CuInTe₂ (Pmn2₁, orthorhombic), (100) facet, 11.0 Å slab by r2SCAN meta-GGA -> mean NN distance 2.604 Å, film thickness (nucleus to nucleus) 9.226 Å, shortest interatomic contact 2.501 Å
monoclinic NiP2 (C2/c) by r2SCAN shifted to the HSE06 gap -> long-wavelength index of refraction 3.98, high-frequency dielectric constant 15.8, real refractive index (589 nm) 4.30, birefringence Δn at long wavelengths 0.481, refractive-index anisotropy at 589 nm 0.717, photon energy at which the direct absorption coefficient reaches 1 μm⁻¹ 1.50 eV
FeAl₃ (P4₂/mnm, tetragonal), hydrogen interstitial (Hᵢ), defect formation energy minimized over growth conditions by r2SCAN with HSE06 band edges -> defect formation energy ΔHD,q (q = +1, EF = EV) 0.37 eV, defect formation energy ΔHD,q (q = -1, EF = EV) 1.37 eV
UZrC₂ (R-3m, rhombohedral) by r2SCAN meta-GGA -> largest atomic magnetic moment 1.33 μB, volume magnetization μ0M 0.36 T
Fe₅Co₃ (Immm, orthorhombic) by r2SCAN meta-GGA -> Fe 3d partial density of states at the Fermi level per eV per Fe atom 0.30, Co 3d partial density of states at the Fermi level per eV per Co atom 0.12
Ac₄Al₃VO₁₂ (Im-3m, cubic) by r2SCAN+U -> conduction-band density-of-states effective mass 8.5 m₀, NC (300 K) 6.2e+20 cm^-3, energy distance to the next-lowest conduction band with the same spin orientation 1.37 eV, energy of the opposite-spin conduction band minimum above the CBM 1.12 eV, effective mass of holes 16 m₀, hole DOS effective mass 15 m₀
Na₂Li₂SnO₄ (C2/m, monoclinic) by r2SCAN+D3(BJ) -> mean high-frequency relative permittivity 2.953, directionally averaged long-wavelength refractive index 1.718
Mg₃Rh₂Cu (Cmmm, orthorhombic) by r2SCAN meta-GGA -> DOS at the Fermi level 0.19 per eV per atom
HgTe (Pmma, orthorhombic) by r2SCAN meta-GGA -> ΔEf -0.13 eV atom⁻¹ [observed: HgTe (F-43m): formation enthalpy = -33.89 kJ/mol]
SiGe channel with an amorphous Al₂Hf₂O₇ dielectric by dielectric-dependent PBE0 (remark: a learned potential made the glass; this method failed its lab check) -> calculated dielectric film band gap (Eg) 6.642 eV
cassiterite (SnO₂), phosphorus atom occupying a tin lattice site (PSn) by r2SCAN with HSE06 band edges (remark: further charges may be stable) -> trap depth Ec − Et (+/0) 0.02 eV
WRh5Pt6 (Immm) by r2SCAN meta-GGA -> volume 14.6 Å3/atom
InGeSb (R-3m, rhombohedral) by PET-OMAD-S (machine-learned potential) -> second-order elastic constant C44 18.09 GPa, polycrystalline Poisson's ratio ν (Hill average) 0.315, theoretical Vickers hardness (Hv, empirical model) 2.701 GPa, longitudinal sound speed in the polycrystalline material 3.454 km s⁻¹, polycrystalline transverse sound velocity 1.795 km s⁻¹, Debye characteristic temperature from elastic data 190.7 K
Ca₂Al₂O₅ (Fmmm, orthorhombic), hole carriers by HSE06 + spin-orbit coupling -> (S²σ/τ)_max at T = 300 K 8.0 ×10¹⁰ W/(m K² s), (S²σ/τ)_max at T = 600 K 15 ×10¹⁰ W/(m K² s), (S²σ/τ)_max at T = 900 K 22 ×10¹⁰ W/(m K² s)
amorphous Ge42Sb24Se23Te11 by r2SCAN+rVV10 (remark: a learned potential made the glass) -> density d 5.36 g cm⁻³
TlCuZrTe₂Se (Cmcm, orthorhombic) by r2SCAN+rVV10 -> principal EFG component Vzz at the Se site 4.73 ×10²¹ V/m², quadrupole asymmetry parameter for selenium 0.56